{"formula": "C7H14ClNO6", "sg": "P-1", "xc": "r2SCAN+rVV10", "elastic tensor component C44 [GPa]": 5.0, "elastic tensor component C55 [GPa]": 9.0, "elastic tensor component C66 [GPa]": 7.3, "elastic tensor component C14 [GPa]": 0.2, "elastic tensor component C15 [GPa]": -2.2, "elastic tensor component C16 [GPa]": -0.4}
{"formula": "monoclinic Ga1 In1 O5 Sn1", "sg": "P2/m, No. 10", "xc": "r2SCAN", "elastic tensor component C11 [GPa]": 209, "elastic tensor component C12 [GPa]": 114, "elastic tensor component C13 [GPa]": 113, "elastic tensor component C22 [GPa]": 348, "elastic tensor component C23 [GPa]": 115, "elastic tensor component C33 [GPa]": 217}
{"formula": "tetragonal Al2 Co4 Sc1 Ti1", "sg": "P4/mmm, No. 123", "xc": "r2SCAN", "elastic tensor component C11 [GPa]": 292, "elastic tensor component C12 [GPa]": 63.3, "elastic tensor component C13 [GPa]": 86.7, "elastic tensor component C33 [GPa]": 260, "elastic tensor component C44 [GPa]": 120, "elastic tensor component C66 [GPa]": 105}
{"formula": "orthorhombic Mg2 S4 Te1", "sg": "Fdd2, No. 43", "xc": "r2SCAN", "elastic tensor component C44 [GPa]": 23.4, "elastic tensor component C55 [GPa]": 20.3, "elastic tensor component C66 [GPa]": 17.5}
{"formula": "C6H6LaNO8S", "sg": "P-1", "xc": "r2SCAN+rVV10", "elastic tensor component C24 [GPa]": 0.6, "elastic tensor component C25 [GPa]": 2.8, "elastic tensor component C26 [GPa]": -3.1, "elastic tensor component C34 [GPa]": -1.8, "elastic tensor component C35 [GPa]": 19.8, "elastic tensor component C36 [GPa]": -0.7}
{"formula": "monoclinic C1 Fe1 Ge2 Mn1 Sc2", "sg": "Cm, No. 8", "xc": "r2SCAN", "elastic tensor component C44 [GPa]": 103, "elastic tensor component C55 [GPa]": 66.7, "elastic tensor component C66 [GPa]": 64.7, "elastic tensor component C15 [GPa]": 13.5, "elastic tensor component C25 [GPa]": 0.9, "elastic tensor component C35 [GPa]": 1.8}
{"formula": "titanite-type NaTiO(PO4)", "xc": "r2SCAN", "elastic tensor component C44 [GPa]": 41.9, "elastic tensor component C55 [GPa]": 78.9, "elastic tensor component C66 [GPa]": 63.4, "elastic tensor component C15 [GPa]": 23.9, "elastic tensor component C25 [GPa]": 11.5, "elastic tensor component C35 [GPa]": 6.1}
{"formula": "rhombohedral lithium chromate", "sg": "R-3, No. 148", "xc": "r2SCAN", "elastic tensor component C15 [GPa]": -0.7}